{"compound": "DyCdGa", "space_group": "P-62m", "method": "DFT-r2SCAN", "remark": "metallic, and in good metals electrons carry most of the heat", "electron thermal conductivity ke at room temperature (WF law) [W/(m K)]": 16, "K/μ": 1.39, "longitudinal wave speed cL [km/s]": 4.14, "shear sound velocity [km/s]": 2.51, "mean sound velocity vm [km/s]": 2.77, "Debye temperature θD [K]": 296, "glass limit of κ_lat [W/(m K)]": 0.65}